{"compound": "La3HgN", "space_group": "Pm-3m", "method": "DFT-PBE", "net magnetic moment [μB per formula unit]": 0.00}
{"compound": "antiperovskite ZnMn3N", "method": "DFT (r2SCAN)", "remark": "other calculations of this phase find no net moment", "net magnetic moment [μB per formula unit]": 10.28}